Simulation summary

We ran TASK on In4AsP3 (I-42m) and found that its calculated min. direct gap minus Eg (TASK mGGA) is 0.00 eV.
When KBePO₄ (Pna2₁) is calculated with TASK, the calculated min. direct gap minus Eg (TASK mGGA) is 0.00 eV.
We ran TASK on Nd3Ga5SiO14 (P3) (remark: 4f levels left out) and found that its calculated min. direct gap minus Eg (TASK mGGA) is 0.00 eV.